With r2SCAN, we obtain for β-osmium tetraphosphide (OsP4) a Cv(50 K) of 10.0 J/(mol K), a Cv(100 K) of 36.5 J/(mol K), a Cv(200 K) of 80.0 J/(mol K), a Cv(298 K) of 100.0 J/(mol K), a Cv(600 K) of 117.5 J/(mol K) and a Cv(1000 K) of 122.0 J/(mol K).
With r2SCAN+rVV10, we obtain for SiLaOxNy glass (Si:La = 61:39, O:N = 83:17) (remark: a learned potential made the glass) a S_vib(300 K) of 2.15 k_B per atom and a zero-point energy (ZPE) of 86.0 meV per atom.
With PBEsol+DMFT, we obtain for Ni4In (Immm, no. 71) a Sommerfeld parameter γ of 47.030 mJ/(mol K²).
With r2SCAN+rVV10, we obtain for Hg2MgSe2S (Cmc2_1, no. 36) a Cv(50 K) of 62.4 J/(mol K), a Cv(100 K) of 101.4 J/(mol K), a Cv(200 K) of 132.0 J/(mol K), a Cv(298 K) of 141.0 J/(mol K), a Cv(600 K) of 147.6 J/(mol K) and a Cv(1000 K) of 148.8 J/(mol K).
Calculations on Sn3AgPd4Ba2 (P-4m2, no. 115) with r2SCAN yield a hull distance of 21 meV per atom, an atomization energy per atom of 3.97 eV per atom, a DOS at the Fermi level of 0.54 per eV per atom, an unrenormalised electronic heat capacity coefficient of 12.7 mJ/(mol K²), a density of 8.00 g/cc and an E_form (SOC) of -0.653 eV per atom.
Calculations on a (001)-oriented surface of AgPd4 (Immm, no. 71) (6.9 Å thick layer) with PBEsol+DMFT yield a Sommerfeld parameter γ of 25.740 mJ/(mol K²).
With r2SCAN, we obtain for Mn2Fe4Al2C (P4/mmm) a hull distance of 41 meV per atom, an atomization energy per atom of 4.57 eV per atom, a DOS at the Fermi level of 0.66 per eV per atom, an unrenormalised electronic heat capacity coefficient of 14.13 mJ/(mol K²) and a density of 6.18 g/cc.
Calculations on Mo2TaTi (Fm-3m, no. 225) with r2SCAN yield a hull distance of 56 meV per atom, an atomization energy per atom of 6.08 eV per atom, a DOS at the Fermi level of 1.19 per eV per atom, an unrenormalised electronic heat capacity coefficient of 11.24 mJ/(mol K²), a density of 10.79 g/cc and an E_form (SOC) of -0.106 eV per atom.
With r2SCAN, we obtain for SnFeNb6 (Pm-3, no. 200) a hull distance of 50 meV per atom, an atomization energy per atom of 5.89 eV per atom, a DOS at the Fermi level of 0.96 per eV per atom, an unrenormalised electronic heat capacity coefficient of 18.16 mJ/(mol K²), a density of 8.60 g/cc and an E_form (SOC) of -0.072 eV per atom.
With r2SCAN+rVV10, we obtain for CuAu2GeTe4 (I-4) a hull distance of 55 meV per atom, an atomization energy per atom of 3.27 eV per atom, a DOS at the Fermi level of 0.45 per eV per atom, an unrenormalised electronic heat capacity coefficient of 8.48 mJ/(mol K²), a density of 7.64 g/cc and an E_form (SOC) of -0.031 eV per atom.
Calculations on HfBa4As4 (P4_2/nmc, no. 137) with r2SCAN+rVV10 yield a phonon contribution to the entropy (T = 50 K) of 77.4 J/(mol K), a phonon contribution to the entropy (T = 100 K) of 183.6 J/(mol K), a phonon contribution to the entropy (T = 200 K) of 322.2 J/(mol K), a phonon contribution to the entropy (T = 298 K) of 407.7 J/(mol K), a phonon contribution to the entropy (T = 600 K) of 562.5 J/(mol K) and a phonon contribution to the entropy (T = 1000 K) of 676.8 J/(mol K).
With r2SCAN, we obtain for SnInRu2 (Fm-3m, no. 225) a hull distance of 62 meV per atom, an atomization energy per atom of 4.65 eV per atom, a DOS at the Fermi level of 0.32 per eV per atom, an unrenormalised electronic heat capacity coefficient of 3.00 mJ/(mol K²), a density of 11.08 g/cc and an E_form (SOC) of -0.080 eV per atom.